r2SCAN meta-GGA predicts that Au₃AsS₃ (space group R3c, No. 161) has an energy above the convex hull of 25 meV atom⁻¹, a cohesive energy of 3.26 eV per atom, a crystal density of 8.14 g/cm3 and a formation energy with SOC of -0.100 eV per atom.
r2SCAN meta-GGA predicts that Ga₇Pd₅Y (space group Imm2, No. 44) has a σ_abs/V for a small spherical nanoparticle in water at λ = 400–700 nm of 17 μm²/μm³ and a σ_abs/V for a small spherical nanoparticle in water at λ = 700–1350 nm of 4.6 μm²/μm³.
r2SCAN meta-GGA predicts that FeTiHf (space group Imma, No. 74) (remark: metallic, and in good metals electrons carry most of the heat) has a B/G of 2.19, a longitudinal speed of sound of 4.55 km s⁻¹, a S-wave velocity VS of 2.42 km s⁻¹, an average sound velocity of 2.71 km s⁻¹, a ΘD of 317 K and a minimal lattice thermal conductivity (k_min) of 0.81 W/(m·K).
r²SCAN+rVV10 predicts that Sr3Ag2Br8 (space group C2/m) has an energy above the convex hull of 65 meV atom⁻¹, a cohesive energy of 3.60 eV per atom and a crystal density of 4.29 g/cm3.
When AlN (P63mc) is measured, the shear modulus is 131 GPa (ceramic, average over several tests, plate impact tests) and the Young's modulus is 300 GPa (ceramic, 95% purity, zero open porosity). r2SCAN meta-GGA predicts that wurtzite AlN (space group P63mc) has a shear modulus of 133 GPa and a Young's modulus of 329 GPa.
r2SCAN meta-GGA predicts that Ag4ZnGa4 (space group I4/mmm) has a σ_abs/V for a small spherical nanoparticle in water at λ = 400–700 nm of 7.7 μm²/μm³ and a σ_abs/V for a small spherical nanoparticle in water at λ = 700–1350 nm of 1.7 μm²/μm³.
PET-OMAD-S (machine-learned potential) gives Sr3Ag2Mg2P4 (space group P-3m1) (+2% biaxial strain in the (10-10) plane) a lowest optical-branch frequency at the BZ center (negative for an imaginary mode) of 51.58 cm^-1.
r2SCAN meta-GGA predicts that Sn₂In₈Pd (space group C2/m, No. 12) has a calculated band gap including spin-orbit coupling of 0.00 eV.
r2SCAN meta-GGA predicts that KNO2 (space group Cm) has a VB1–VB2 splitting of 1.13 eV.
r2SCAN meta-GGA gives MgPtO2 (space group Cmmm) an imaginary part of the interband dielectric function at 0.5 eV of 4.1, an imaginary part of the interband dielectric function at 0.75 eV of 7.9, an imaginary part of the interband dielectric function at 1 eV of 12, an imaginary part of the interband dielectric function at 1.25 eV of 8.9, an imaginary part of the interband dielectric function at 1.5 eV of 5.0 and an imaginary part of the interband dielectric function at 2 eV of 4.0.
r²SCAN with HSE06 band edges gives C on the N site (C_N) in zinc-blende gallium nitride (remark: further charges may be stable) a number of unpaired electrons in the 0 charge state of 1 and a number of unpaired electrons in the -1 charge state of 0.00.
r²SCAN+SOC predicts that valence-band holes in hexagonal rubidium antimonide (space group P6₃/mmc, No. 194) (remark: The undoped crystal's own electrons and holes change the coefficient by 10 μV/K or more up to 10¹⁹ per cm³ at 600 K and up to 10²⁰ at 900 K, and the second set's often at heavier doping and lower temperature too. Those values, of which some even have their sign reversed, hang on the gap, and on giving electrons and holes the same relaxation time. r2SCAN usually makes a gap too narrow. HSE06 gives these bands a gap of 0.59 eV) has a maximum power factor divided by relaxation time at 300 K of 17 ×10¹⁰ W/(m K² s), a maximum power factor divided by relaxation time at 600 K of 16 ×10¹⁰ W/(m K² s) and a maximum power factor divided by relaxation time at 900 K of 13 ×10¹⁰ W/(m K² s).
r²SCAN+D4 predicts that defect chalcopyrite In₂HgTe₄ (space group I4̄, No. 82) has an E_f of -0.4 eV per atom.
r²SCAN+rVV10 shifted to the HSE06 gap gives C₁₈H₂₈CoN₆O₁₂ (space group P1̄, No. 2) a static index of refraction (electronic only) of 1.63, an optical dielectric constant of 2.67, a refractive index at a wavelength of 589 nm of 1.66, a static electronic birefringence of 0.277, a 589 nm birefringence of 0.302 and an Abbe number of 38.
r²SCAN+rVV10 predicts that zinc cyanamide (space group R3̄m, No. 166) has a cell parameter a of 3.222 Å, a unit-cell parameter c of 14.03 Å, a crystal density of 4.165 g/cm3, a mean nearest-neighbour distance of 1.463 Å, a minimum first-shell distance around N of 1.228 Å and a first-shell N bond distance (max.) of 1.228 Å.
HSE06+SOC gives holes in GaNbO4 (space group P2/c) a Seebeck coefficient (1e+18 cm⁻³ doping, 600 K) of 833 μV/K, a Seebeck coefficient (1e+19 cm⁻³ doping, 600 K) of 635 μV/K, a Seebeck coefficient (1e+20 cm⁻³ doping, 600 K) of 437 μV/K and a Seebeck coefficient (1e+21 cm⁻³ doping, 600 K) of 244 μV/K.
r²SCAN+rVV10 predicts that La₂CaSe₄ (space group P2/m, No. 10) has a calculated maximum bandgap in the neighbourhood of the Fermi energy of 1.612 eV and a calculated ε(lowest unoccupied) − ε(highest occupied) of 1.612 eV.
HSE06 hybrid DFT predicts that InGaAlN3 (space group P3m1) (-3% biaxial strain in the (11-20) plane) has a calculated Eg of 2.1 eV.
r²SCAN+U+rVV10 gives V₂SnO₇ (space group Pa3̄, No. 205) an E_f of -2.1 eV per atom.
GGA-PBEsol gives InCuAg₂S₄ (space group C2, No. 5) a volume of 21 Å³ per atom.
r2SCAN meta-GGA predicts that Zr₂YKTe₆ (space group P3̄1m, No. 162) has a volume of 39 Å³ per atom.
r²SCAN with HSE06 band edges gives a vacant Si site (Va_Si) in BaSi₄O₉ (space group P6̄c2, No. 188) (lattice site 6k, frac. coords. 0.45 0.03 0.25, growth environment most conducive to this defect) a formation energy with the Fermi level at midgap of 4.65 eV.
PBEsol+DMFT gives the (101) surface of NaFeP (space group P4/nmm) (9.8 Å film) a calculated Eg of 0.0 eV.
BEEF-vdW gives Co₂Pt₃ (space group Cmmm, No. 65) a magnetization M of 1.0 μB/atom.